* CaGe2Te3 [Immm]: PBEsol lowest zone-center optical phonon frequency (negative if imaginary) -71.23 cm-1
* orthorhombic Zr(SeO4)2 [Pnma, #62]: r²SCAN shifted to the HSE06 gap n (E ∥ a, λ = 589 nm) 1.89, n (E ∥ b, λ = 589 nm) 1.87, refractive index at 589 nm for light polarized along c 1.88